Y2IrSn4 (Amm2) / DFT (r2SCAN) / reflectance at a wavelength of 450 nm: 51 % / reflectance at a wavelength of 550 nm: 51 % / reflectance at a wavelength of 633 nm: 51 % / reflectance at a wavelength of 650 nm: 50 %
χ-WCo3, isolated Te solute atom / DFT (r2SCAN) (remark: it replaces W; with a chemical potential of 0.0 eV for the replaced atom) / solution energy relative to the elemental solute: 1.70 eV
Y3Ni6Ge2 (Im-3m), double counting: fixed, bands: r2scan, kelvin: 600 / r²SCAN+DMFT at 600 K with a fixed double counting, paramagnetic / DMFT gap in the paramagnetic phase: 0.0 eV / m*/m_DFT from DMFT: 1.26
Fe2Co2PtNi (P4/mmm) / hybrid DFT (HSE06) / calculated bandgap energy: 0.00 eV
PtSnSe4 (P2/m) / hybrid DFT (HSE06) / calculated bandgap energy: 0.88 eV
SrMg2PtSi (I4mm) / DFT (r2SCAN) / mean atomic volume: 22.2 Å3/atom
Zr5C3N2 (R-3m) / DFT (r2SCAN) / λ_dip (reflectance): 580 nm / dip reflectance: 21 %
CaMnF4 (I41/a) / DFT (r2SCAN) / mean atomic volume: 12.9 Å3/atom
thiospinel FeRh2S4(111) surface, Fe-terminated, with 3 S beneath, from the bulk band edges / hybrid DFT (HSE06) / E_vac − E_VBM: 7.20 eV
K3MoF8 (C2/c) / r²SCAN+U / site-projected magnetic moment of Mo: 0.61 μ_B
BiIn4Te3 (I4/mmm) / r²SCAN+rVV10 / N_6s(EF) of Bi in states/(eV·Bi atom): 0.023 / N_6p(EF) of Bi in states/(eV·Bi atom): 0.28 / N_5s(EF) of In in states/(eV·In atom): 0.23 / N_5p(EF) of In in states/(eV·In atom): 0.17 / N_5s(EF) of Te in states/(eV·Te atom): 0.019 / N_5p(EF) of Te in states/(eV·Te atom): 0.25
GaN (gallium nitride), fluorine-arsenic pair (F_i–As_N) / hybrid DFT (HSE06) (remark: the host may rearrange around As_N–F_i(+1); As_N–F_i can rearrange into a lower defect; F_i can rearrange into a lower defect) / binding energy of the complex (As_N^0 + F_i^+1 -> (As_N-F_i)^+1, positive means attraction): 1.57 eV